Computed values

GGA-PBEsol predicts that TlScS2 (space group P63/mmc) has a unit-cell volume of 177.0 Å³, a number of atoms in the cell of 8 and a volume per atom of 22.12 Å³. r²SCAN gives zirconium monophosphide (space group Fm-3m) a unit-cell volume (Z = 4) of 148.0 Å³. r²SCAN predicts that ScPt2Cd (space group I-4m2) has a unit-cell volume of 136.2 Å³ and a number of formula units Z of 2. MACE-MPA-0 (machine-learned potential) predicts that SbTeO (space group I4/mmm) (remark: doubtful: it relaxed to a cell whose proportions differ from the given one's by over 8%) has a unit-cell volume (Z = 4) of 282.1 Å³. SCAN predicts that SrTiIr (space group P4/nmm) has a unit-cell volume of 147.7 Å³ and a number of formula units Z of 2. r²SCAN predicts that Ga5N3As2 (space group I4/mmm) has a unit-cell volume of 281.3 Å³, a number of atoms in the cell of 20 and a volume per atom of 14.06 Å³. GGA-PBEsol gives TiMo3C2N2 (space group P-3m1) a unit-cell volume (8 atoms) of 79.95 Å³. r²SCAN gives scandium fluoride (space group P63/mmc) a unit-cell volume of 79.31 Å³ and a number of formula units Z of 2. PET-OMat-S (machine-learned potential) predicts that HfTaNb2N4 (space group P4mm) has a unit-cell volume (8 atoms) of 89.10 Å³ and a volume per atom of 11.14 Å³. GGA-PBE gives ErCo9Si2 (space group I41/amd) a unit-cell volume (Z = 4) of 579.8 Å³ and a volume per atom of 12.08 Å³. r2SCAN+rVV10 predicts that Ag3Sn (space group I4/mmm) has a unit-cell volume (8 atoms) of 147.8 Å³ and a volume per atom of 18.48 Å³. r²SCAN gives VCrRhPt (space group I-4m2) a unit-cell volume (8 atoms) of 111.4 Å³. r²SCAN predicts that LaPtCuSn2 (space group P4/nmm) has a unit-cell volume of 221.7 Å³, a number of atoms in the cell of 10 and a volume per atom of 22.17 Å³. r2SCAN+rVV10 predicts that InGaSb2 (space group P3m1) has a unit-cell volume of 126.7 Å³ and a number of atoms in the cell of 4. r²SCAN predicts that PbHgSSe (space group P2/m) has a unit-cell volume (Z = 2) of 201.4 Å³. PET-MAD-S 1.6 (machine-learned potential) gives Al8Ge (space group I4/mmm) a unit-cell volume of 290.8 Å³, a number of atoms in the cell of 18 and a volume per atom of 16.16 Å³. r²SCAN predicts that In2Al2P3Sb (space group Amm2) has a unit-cell volume of 401.4 Å³, a number of formula units Z of 2 and a volume per atom of 25.09 Å³. r²SCAN gives Zr2Ti2GaAl3 (space group P2/m) a unit-cell volume of 140.6 Å³ and a number of formula units Z of 1. GGA-PBEsol predicts that Pt5Au (space group P4/mmm) has a unit-cell volume of 92.11 Å³ and a number of formula units Z of 1. r²SCAN gives Ti10Ga3As3 (space group P-62m) a unit-cell volume (16 atoms) of 255.8 Å³. GGA-PBEsol predicts that Pt2SiO4 (space group Fd-3m) has a unit-cell volume (56 atoms) of 632.5 Å³ and a volume per atom of 11.29 Å³. r²SCAN predicts that BaAlSiH (space group P3m1) has a unit-cell volume (Z = 1) of 84.69 Å³ and a volume per atom of 21.17 Å³. HSE gives Cs3RbAs4H4 (space group P1) a unit-cell volume (12 atoms) of 357.0 Å³. r²SCAN gives Pd3Cu (space group P63/mmc) a unit-cell volume (8 atoms) of 113.3 Å³. PET-OMAD-S (machine-learned potential) gives HfTi2NbSi8 (space group Amm2) a unit-cell volume (24 atoms) of 349.6 Å³. r²SCAN predicts that LuYSc2O6 (space group P4/mmm) has a unit-cell volume of 125.6 Å³ and a number of atoms in the cell of 10. GGA-PBEsol gives zinc blende indium nitride a unit-cell volume of 124.2 Å³ and a number of formula units Z of 4. GGA-PBE gives Al6P5As (space group P-4m2) a unit-cell volume (12 atoms) of 256.2 Å³. SevenNet-l3i5 (machine-learned potential) gives barium aluminum niobate (space group Fm-3m) a unit-cell volume (Z = 4) of 526.0 Å³. GGA-PBEsol predicts that T′-phase Eu2CuO4 has a unit-cell volume (14 atoms) of 176.6 Å³. r²SCAN gives Zn3S2Te (space group I-4m2) a unit-cell volume (12 atoms) of 267.9 Å³. PET-OMAD-S (machine-learned potential) gives Ga3AlP4 (space group Amm2) a unit-cell volume (16 atoms) of 323.2 Å³.